DFT results

When AlNb3(PO4)6 in R3, rhombohedral is calculated with r²SCAN, the energy above hull is 0.0 meV/atom, the cohesive energy is 5.94 eV/atom and the density is 3.09 g/cm³.
We ran HSE06 on the strontium nickel ruthenium phosphide SrNiRuP2 in I-4m2, tetragonal and found that its sizes of the largest moments within atomic spheres (Ni) is 0.48 μB and its sizes of the largest moments within atomic spheres (Ru) is 0.21 μB.
When the copper americium sulfide CuAmS2 in P21/c, monoclinic is calculated with r²SCAN, the states at Fermi level with spin-orbit coupling is 0.79 per eV per atom.
When the palladium tin antimonide Pd2SnSb in Pmma, orthorhombic is calculated with r²SCAN, the unscreened plasma energy of free electrons is 6.25 eV, the least unscreened plasma energy over polarisations is 5.98 eV, the lowest plasmon is 14.62 eV, the plasmonic quality −ε1/ε2 at 633 nm is 0.78, the sunlight absorbed by an opaque piece is 30 % and the daylight through a 10 nm film is 29 %.